First-principles data

[r2SCAN meta-GGA] La3ScAl8 in P3m1: ħω_p (intraband, unscreened) = 3.22 eV, minimum principal-axis bare plasma energy ħω_p,min = 3.13 eV, lowest plasmon frequency = 13.39 eV, quasi-static Q_LSPR (−ε1/ε2) at 633 nm = 0.06, solar energy absorption of an opaque layer = 37 %, luminous transmittance T_lum for a 10 nm thin film = 15 %